With r²SCAN shifted to the HSE06 gap, we obtain for KTl(HF2)2 (I422) a refractive index at long wavelengths of 1.57, an electronic permittivity of 2.48, a refractive index at 589 nm of 1.59, a birefringence at long wavelengths of 0.009, a birefringence at 589 nm of 0.009 and a Abbe number of 41. Calculations on Ta at the Zr position complexed with C at the O position (Ta_Zr–C_O) in monoclinic zirconium dioxide (P2_1/c) with r²SCAN yield a metastable transition level above valence band (+6/+5) of 0.43 eV, a metastable transition level above valence band (+5/+4) of 2.01 eV, a metastable transition level above valence band (+4/+3) of 1.79 eV, a metastable transition level above valence band (+3/+2) of 1.86 eV, a metastable transition level above valence band (+2/+1) of 2.07 eV and a metastable transition level above valence band (+1/0) of 1.89 eV. Calculations on Ti3Cu2NiGaAl2 (Amm2) with BLYP yield a calculated band gap of 0.0 eV. With r²SCAN, we obtain for Ba2SnS3F2 (Pnma) (at 600 K) a frequency below which heat is carried in 100 nm grains (50%) of 41 cm-1 and a frequency below which heat is carried in 100 nm grains (90%) of 104 cm-1. Calculations on Nb3Ru3GeSi2 (P-62m) with AM05 yield a density of states within about 0.4 eV of the Fermi level of 0.724 states/eV per atom. Calculations on electrons as charge carriers in Ag3NbS4 (P-43m) with r²SCAN + spin-orbit coupling yield a Seebeck coefficient at 900 K (doping 1e+18 per cm³) of -762 μV/K, a Seebeck coefficient at 900 K (doping 1e+19 per cm³) of -563 μV/K, a Seebeck coefficient at 900 K (doping 1e+20 per cm³) of -365 μV/K and a Seebeck coefficient at 900 K (doping 1e+21 per cm³) of -170 μV/K. With r²SCAN, we obtain for Rh4InSb3 (Pm) a calculated band gap with spin-orbit coupling of 0.00 eV. Calculations on Hf2V2CN3 (P4/mmm) with r²SCAN-L (remark: doubtful) yield a largest spin moment on one atom of 1.400 μB. With r²SCAN, we obtain for Sr2In3Ge (Pmm2) a states at the Fermi level of 0.36 per eV per atom. With r²SCAN+rVV10 with HSE06 band edges, we obtain for monolayer InSe on TiN(100) (remark: this method failed a lab check: a barrier's change between two contacts, against spectra) an electron barrier of -0.126 eV and a hole barrier of 2.54 eV. With r²SCAN with HSE06 band edges, we obtain for a vacant Te site (Va_Te) in Sr2TeF2 (I4/mmm) (remark: further charges may be stable) an emission width at 300 K (electron capture at charge +2) of 0.44 eV. Calculations on p-type carriers in RbGeIO6 (P312) with HSE06 + spin-orbit coupling (remark: The holes are so heavy that they may hop rather than move in bands, which the calculation assumes) yield a Seebeck coefficient at 600 K (doping 1e+18 per cm³) of 893 μV/K, a Seebeck coefficient at 600 K (doping 1e+19 per cm³) of 694 μV/K, a Seebeck coefficient at 600 K (doping 1e+20 per cm³) of 496 μV/K and a Seebeck coefficient at 600 K (doping 1e+21 per cm³) of 296 μV/K. With r²SCAN+rVV10, we obtain for KYGeS4 (P2_1) a mean phonon frequency (K) of 99 cm-1, a mean phonon frequency (Y) of 138 cm-1, a mean phonon frequency (Ge) of 217 cm-1 and a mean phonon frequency (S) of 236 cm-1. Calculations on TeAsI (Cm) (Pm order with 50% unlike pairs) with HSE06+D3 yield a density of 5.747 g/cm³ and a mean distance to the nearest neighbour of 2.857 Å. Calculations on amorphous Ta0.57Ge0.43Ox with r²SCAN+rVV10 (remark: a learned potential made the glass) yield a density of 5.926 g/cm³, a Young's modulus of 68.296 GPa, a mean coordination of the cations of 4.968, a mean bond length of 1.878 Å and a formation energy of -2.498 eV/atom. Calculations on the (211) surface of Co2TaAl (Fm-3m) with r²SCAN yield a surface energy of 3.1 J/m2.